| Compound | Symmetry | Functional | Result |
|---|---|---|---|
| Hf<sub>4</sub>Ir<sub>7</sub>Ge<sub>6</sub> (hafnium iridium germanide) | Im-3m | DFT (r2SCAN) | unscreened Drude plasma energy 2.44 eV; first (lowest) plasmon energy 21.09 eV; α<sub>s</sub> (opaque sample) 52 %; visible light transmission (VLT) through a 10 nm film 20 %; mean imaginary dielectric constant ε₂ due to interband transitions at wavelengths of 800 to 2500 nm 8.1 |
| Ti<sub>2</sub>Ni<sub>2</sub>Pt<sub>2</sub>ZnAl | P-4m2 | DFT (r2SCAN) | unscreened Drude plasma energy 4.11 eV; first (lowest) plasmon energy 15.39 eV; α<sub>s</sub> (opaque sample) 46 %; visible light transmission (VLT) through a 10 nm film 24 %; hyperbolic spectral bandwidth Δ(ħω) 0.00 eV; mean imaginary dielectric constant ε₂ due to interband transitions at wavelengths of 800 to 2500 nm 29 |
| Rh2Ir7Pt | P-1 | DFT (r2SCAN) | unscreened Drude plasma energy 7.94 eV; lowest unscreened intraband plasma energy over electric-field directions 7.40 eV; LSPR quality factor −ε′/ε″ (λ = 633 nm) 0.74; α<sub>s</sub> (opaque sample) 19 %; visible light transmission (VLT) through a 10 nm film 9 %; hyperbolic spectral bandwidth Δ(ħω) 0.00 eV |
| La-Ag-Zn-Al compound LaAg<sub>4</sub>ZnAl<sub>2</sub> | R-3m | DFT (r2SCAN) | unscreened Drude plasma energy 5.12 eV; lowest unscreened intraband plasma energy over electric-field directions 3.55 eV; first (lowest) plasmon energy 11.54 eV; LSPR quality factor −ε′/ε″ (λ = 633 nm) 0.50; α<sub>s</sub> (opaque sample) 32 %; visible light transmission (VLT) through a 10 nm film 30 % |
| Ho<sub>3</sub>Os<sub>4</sub>Si<sub>13</sub> (holmium osmium silicide) | Pm-3n | DFT (r2SCAN) | unscreened Drude plasma energy 1.91 eV; first (lowest) plasmon energy 19.35 eV; α<sub>s</sub> (opaque sample) 53 %; visible light transmission (VLT) through a 10 nm film 23 %; mean imaginary dielectric constant ε₂ due to interband transitions at wavelengths of 800 to 2500 nm 21 |
| Ca<sub>2</sub>Ni<sub>7</sub>AlP<sub>3</sub> (calcium nickel aluminum phosphide) | I-4m2 | DFT (r2SCAN) | unscreened Drude plasma energy 3.51 eV; lowest unscreened intraband plasma energy over electric-field directions 1.09 eV; first (lowest) plasmon energy 17.12 eV; LSPR quality factor −ε′/ε″ (λ = 633 nm) 0.31; α<sub>s</sub> (opaque sample) 43 %; visible light transmission (VLT) through a 10 nm film 31 % |
| Sc4MgIn5 | P4/mmm | DFT (r2SCAN) | unscreened Drude plasma energy 4.03 eV; lowest unscreened intraband plasma energy over electric-field directions 3.47 eV; first (lowest) plasmon energy 12.51 eV; α<sub>s</sub> (opaque sample) 42 %; visible light transmission (VLT) through a 10 nm film 20 %; hyperbolic spectral bandwidth Δ(ħω) 0.00 eV |
| Zr4Ru7As6 | Im-3m | DFT (r2SCAN) | unscreened Drude plasma energy 2.02 eV; first (lowest) plasmon energy 21.40 eV; α<sub>s</sub> (opaque sample) 48 %; visible light transmission (VLT) through a 10 nm film 18 %; mean imaginary dielectric constant ε₂ due to interband transitions at wavelengths of 800 to 2500 nm 22 |
| La-Ru-Ir compound La<sub>2</sub>Ru<sub>3</sub>Ir | R-3m | DFT (r2SCAN) | unscreened Drude plasma energy 3.25 eV; lowest unscreened intraband plasma energy over electric-field directions 2.96 eV; first (lowest) plasmon energy 10.90 eV; LSPR quality factor −ε′/ε″ (λ = 633 nm) 0.38; α<sub>s</sub> (opaque sample) 33 %; visible light transmission (VLT) through a 10 nm film 18 % |
| Ba-Sr-Cu compound BaSr<sub>3</sub>Cu<sub>4</sub> | P3m1 | r2SCAN+rVV10 | unscreened Drude plasma energy 3.19 eV; lowest unscreened intraband plasma energy over electric-field directions 3.07 eV; LSPR quality factor −ε′/ε″ (λ = 633 nm) 1.3; α<sub>s</sub> (opaque sample) 36 %; visible light transmission (VLT) through a 10 nm film 54 % |
| Ba-Y-Pt compound BaY<sub>2</sub>Pt<sub>9</sub> | R-3m | DFT (r2SCAN) | unscreened Drude plasma energy 3.50 eV; lowest unscreened intraband plasma energy over electric-field directions 2.73 eV; LSPR quality factor −ε′/ε″ (λ = 633 nm) 0.18; α<sub>s</sub> (opaque sample) 38 %; visible light transmission (VLT) through a 10 nm film 19 %; hyperbolic spectral bandwidth Δ(ħω) 0.00 eV |
| Pd<sub>2</sub>B (palladium boride) | Pnnm | DFT (r2SCAN) | unscreened Drude plasma energy 5.82 eV; lowest unscreened intraband plasma energy over electric-field directions 4.15 eV; first (lowest) plasmon energy 20.27 eV; α<sub>s</sub> (opaque sample) 46 %; visible light transmission (VLT) through a 10 nm film 32 %; hyperbolic spectral bandwidth Δ(ħω) 0.00 eV |
| CaSc5Bi6 | C2/m | r2SCAN+rVV10 | unscreened Drude plasma energy 2.85 eV; first (lowest) plasmon energy 14.82 eV; interband transition threshold 0.42 eV; α<sub>s</sub> (opaque sample) 55 %; visible light transmission (VLT) through a 10 nm film 28 %; hyperbolic spectral bandwidth Δ(ħω) 0.00 eV |
| BiMn<sub>2</sub>PtO<sub>8</sub> (bismuth manganese platinum oxide) | Cmmm | r2SCAN+U | unscreened Drude plasma energy 2.03 eV; lowest unscreened intraband plasma energy over electric-field directions 1.53 eV; first (lowest) plasmon energy 0.84 eV; width of the transparent region above the plasmon frequency 0.00 eV; α<sub>s</sub> (opaque sample) 72 %; visible light transmission (VLT) through a 10 nm film 64 % |
| Zr<sub>2</sub>NiSi<sub>2</sub> (zirconium nickel silicide) | C2/m | DFT (r2SCAN) | unscreened Drude plasma energy 2.83 eV; lowest unscreened intraband plasma energy over electric-field directions 2.60 eV; first (lowest) plasmon energy 18.35 eV; α<sub>s</sub> (opaque sample) 48 %; visible light transmission (VLT) through a 10 nm film 26 %; hyperbolic spectral bandwidth Δ(ħω) 0.00 eV |
| FeB-type hafnium monosilicide | - | DFT (r2SCAN) | unscreened Drude plasma energy 2.98 eV; first (lowest) plasmon energy 19.21 eV; α<sub>s</sub> (opaque sample) 45 %; visible light transmission (VLT) through a 10 nm film 26 %; hyperbolic spectral bandwidth Δ(ħω) 0.00 eV; mean imaginary dielectric constant ε₂ due to interband transitions at wavelengths of 800 to 2500 nm 41 |
| Mg-Ti-Zn compound MgTiZn<sub>2</sub> | P4/mmm | DFT (r2SCAN) | unscreened Drude plasma energy 4.80 eV; lowest unscreened intraband plasma energy over electric-field directions 4.26 eV; first (lowest) plasmon energy 13.80 eV; α<sub>s</sub> (opaque sample) 42 %; visible light transmission (VLT) through a 10 nm film 19 %; hyperbolic spectral bandwidth Δ(ħω) 0.00 eV |
| BaYPd<sub>2</sub>P<sub>2</sub> (barium yttrium palladium phosphide) | P-3m1 | DFT (r2SCAN) | unscreened Drude plasma energy 3.72 eV; lowest unscreened intraband plasma energy over electric-field directions 0.54 eV; first (lowest) plasmon energy 12.85 eV; α<sub>s</sub> (opaque sample) 53 %; visible light transmission (VLT) through a 10 nm film 35 %; hyperbolic spectral bandwidth Δ(ħω) 0.81 eV |
| Zr6Ir7Ga16 | Fm-3m | DFT (r2SCAN) | unscreened Drude plasma energy 2.40 eV; α<sub>s</sub> (opaque sample) 47 %; visible light transmission (VLT) through a 10 nm film 19 %; mean imaginary dielectric constant ε₂ due to interband transitions at wavelengths of 800 to 2500 nm 28 |
| Ba-Ag-Al compound BaAgAl<sub>6</sub> | P4/mmm | DFT (r2SCAN) | unscreened Drude plasma energy 4.48 eV; lowest unscreened intraband plasma energy over electric-field directions 3.10 eV; first (lowest) plasmon energy 12.36 eV; α<sub>s</sub> (opaque sample) 40 %; visible light transmission (VLT) through a 10 nm film 16 %; hyperbolic spectral bandwidth Δ(ħω) 0.00 eV |
| La4S7 | I-42m | DFT (r2SCAN) | unscreened Drude plasma energy 3.37 eV; lowest unscreened intraband plasma energy over electric-field directions 0.07 eV; first (lowest) plasmon energy 1.58 eV; width of the transparent region above the plasmon frequency 1.01 eV; α<sub>s</sub> (opaque sample) 66 %; visible light transmission (VLT) through a 10 nm film 86 % |
| Sr4LaY3Te8 | R-3m | r2SCAN+rVV10 | unscreened Drude plasma energy 3.70 eV; lowest unscreened intraband plasma energy over electric-field directions 3.09 eV; first (lowest) plasmon energy 1.59 eV; width of the transparent region above the plasmon frequency 0.00 eV; α<sub>s</sub> (opaque sample) 65 %; visible light transmission (VLT) through a 10 nm film 83 % |
| Cr<sub>4</sub>AlSi (chromium aluminum silicide) | P4/mmm | DFT (r2SCAN) | unscreened Drude plasma energy 2.20 eV; lowest unscreened intraband plasma energy over electric-field directions 1.67 eV; first (lowest) plasmon energy 20.11 eV; α<sub>s</sub> (opaque sample) 48 %; visible light transmission (VLT) through a 10 nm film 17 %; hyperbolic spectral bandwidth Δ(ħω) 0.00 eV |
| Ta2Cr3Al | R-3m | DFT (r2SCAN) | unscreened Drude plasma energy 4.24 eV; lowest unscreened intraband plasma energy over electric-field directions 3.88 eV; first (lowest) plasmon energy 21.59 eV; α<sub>s</sub> (opaque sample) 38 %; visible light transmission (VLT) through a 10 nm film 14 %; hyperbolic spectral bandwidth Δ(ħω) 0.00 eV |